r2SCAN+rVV10 gives VCr2Te4 (C2/m, monoclinic) a formation energy per atom of -0.51 eV per atom.
PET-MAD-S 1.6 (machine-learned potential) predicts that AgCd6Sn (P4/mmm) has a formation energy per atom of 0.03 eV per atom.
r2SCAN+rVV10 predicts that K3As11 (Pbcn, orthorhombic) has a formation energy per atom of -0.33 eV per atom.
DFT (LDA) gives ordered TaAs0.75P1.25 (P1, triclinic) a formation energy per atom of -0.69 eV per atom.
DFT (r2SCAN) gives CaSr2Li4Sb4 (Immm, orthorhombic) a formation energy per atom of -1.02 eV per atom.
DFT (LDA) predicts that Ga2Al2N2PAs (Fmm2, orthorhombic) (remark: doubtful: it includes the strain energy of another functional's geometry) has a formation energy per atom of -0.55 eV per atom.
DFT (r2SCAN) predicts that NbZr2ScC4 (P2/m, monoclinic) has a formation energy per atom of -0.85 eV per atom.
DFT (r2SCAN) predicts that BaGaBO3F2 (P63/m, hexagonal) has a formation energy per atom of -3.06 eV per atom.
DFT (r2SCAN) predicts that Cu2LaSb2 (P4/nmm, tetragonal) has a formation energy per atom of -0.58 eV per atom.
DFT (r2SCAN) gives Zr4SiTe2 (I4/mcm, tetragonal) a formation energy per atom of -0.93 eV per atom.
hybrid DFT (HSE06) predicts that Pb2InLa6 (P-62m, hexagonal) has a formation energy per atom of -0.56 eV per atom.
B3LYP gives zircon-type ScPO4 (I41/amd) a formation energy per atom of -3.13 eV per atom.